RbMnTiCl6 (C2/c) was studied in r2SCAN+U+rVV10, where its energy above the convex hull equals 22 meV/atom and its crystallographic density D_x equals 2.57 g/cm3.
Mg2Ga2S5 (P-3m1) was studied in r2SCAN+rVV10, where its energy above the convex hull equals 8 meV/atom, its cohesive energy (E_coh) equals 4.00 eV atom⁻¹ and its crystallographic density D_x equals 3.22 g/cm3.
Within r2SCAN, YbHfO3 (Pnma) is found to have an energy above the convex hull of 0.0 meV/atom, a cohesive energy (E_coh) of 7.00 eV atom⁻¹, a crystallographic density D_x of 10.45 g/cm3 and a formation energy with SOC of -3.598 eV atom⁻¹.
Within r2SCAN+rVV10, C4H12AgCsN2O8S4 (C2/c) is found to have an energy above the convex hull of 248 meV/atom, a cohesive energy (E_coh) of 3.98 eV atom⁻¹ and a crystallographic density D_x of 2.64 g/cm3.
KCaSiO3(OH) (P21) was studied in r2SCAN, where its energy above the convex hull equals 17 meV/atom, its cohesive energy (E_coh) equals 5.27 eV atom⁻¹ and its crystallographic density D_x equals 2.82 g/cm3.
Within r2SCAN+U, SrHo2CuO5 (Pnma) (remark: 4f levels left out) is found to have an energy above the convex hull of 22 meV/atom, a crystallographic density D_x of 7.93 g/cm3 and a net magnetic moment excluding 4f moments of 0.00 μB per formula unit.
MnFeSi2O6 (C2/c) was studied in r2SCAN+U, where its energy above the convex hull equals 3 meV/atom and its crystallographic density D_x equals 3.80 g/cm3. In the lab, MnFeSi2O6 (pyroxmangite, P-1) shows a density of 3.817 g/cm³ (298 K, X-ray).
RbNaGe2As2 (P3m1) was studied in r2SCAN+rVV10, where its energy above the convex hull equals 49 meV/atom, its cohesive energy (E_coh) equals 3.06 eV atom⁻¹ and its crystallographic density D_x equals 4.34 g/cm3.